compound, space group, method, result
Ag4SiGeTe6, Cm, PBEsol, conventional cell volume (24 atoms) 717.6 Å³
Cd₂HgZnTe₃S, "Pmm2, orthorhombic", r2SCAN+D3(BJ)+SOC, unit cell volume 240.8 Å³; number of atoms in the cell 8
Cs₃SnPTe₂, "P2₁/c, monoclinic", r2SCAN+rVV10, cell volume V (Z = 4) 1184 Å³
SrCaPCl, "P4/mmm, tetragonal", PBEsol, cell volume 104.3 Å³; number of atoms in the cell 4; volume per atom 26.08 Å³